Computed values

Task: estimate the r²SCAN+rVV10 with HSE06 band edges result for the Co_Ge defect in Ge2TeSe (space group No. 6) (site 1b at 0.46 0.5 0.47, in the growth that favours it most) (remark: further charges may be stable).
Answer: charge-state -1 formation energy (E_F at the VB maximum) 0.85 eV